DFT results

- palladium(001) deposited on anatase-type titanium dioxide (101): r2SCAN+rVV10 (remark: this method failed a lab check: a work of adhesion's change between two substrates) work of separation 1.05 J/m², work of adhesion (at most twice the metal's surface energy) 1.05 J/m², contact angle 120 degrees
- half-Heusler ScPdSb (F4̄3m), N substituting for Sb (N_Sb): r2SCAN with HSE06 band edges (remark: further charges may be stable) zero phonon line (electron capture at charge -1) 0.24 eV, relaxation energy (electron capture at charge -1) 0.06 eV, emission peak if radiative (electron capture at charge -1) 0.18 eV, emission width at 300 K (electron capture at charge -1) 0.13 eV